Q: What does DFT-PBEsol give for tetragonal dimanganese antimonide (space group P4/nmm)?
A: The cell volume is 92.40 Å³ and the number of atoms in the cell is 6.

Q: What does DFT-r2SCAN give for Ba₄Cu₈SnBiAs₆ (space group I4̄2m)?
A: The cell volume (Z = 2) is 841.0 Å³.

Task: estimate the DFT-r2SCAN result for RbCuFeF₇ (space group P4mm).
Answer: cell volume (Z = 1) 146.6 Å³

Task: estimate the r²SCAN+U result for Li₃FeRhO₅ (space group P1̄).
Answer: cell volume 180.4 Å³ and number of formula units Z 2

Task: estimate the DFT-PBEsol result for germanium disulphide (GeS₂) (space group I4̄2d).
Answer: cell volume 280.1 Å³ and number of atoms in the cell 12

Q: What does r²SCAN+U+rVV10 give for K₃Na₂Mn₅O₁₀ (space group Pmmn)?
A: The cell volume is 480.8 Å³ and the number of atoms in the cell is 40.

Task: estimate the DFT-r2SCAN result for Cu2ZnRuO4 (space group C2/m).
Answer: cell volume 187.5 Å³ and number of formula units Z 2

Q: What does DFT-r2SCAN give for LaMg₅Rh₆ (space group Cmmm)?
A: The cell volume is 383.0 Å³, the number of atoms in the cell is 24 and the volume per atom is 15.96 Å³.

Q: What does DFT-r2SCAN give for NbMo8 (space group I4/mmm)?
A: The cell volume (Z = 2) is 285.6 Å³.

Q: What does DFT-PBEsol give for aluminium(II) oxide (AlO) (space group P4₁2₁2)?
A: The cell volume (16 atoms) is 244.4 Å³.

Task: estimate the MACE-MPA-0 (machine-learned potential) result for MoPO5 (space group C2/c).
Answer: cell volume (28 atoms) 367.9 Å³

Q: What does rev-vdW-DF2 give for Ti₃SnS₈ (space group P4̄m2)?
A: The cell volume is 233.8 Å³, the number of formula units Z is 1 and the volume per atom is 19.49 Å³.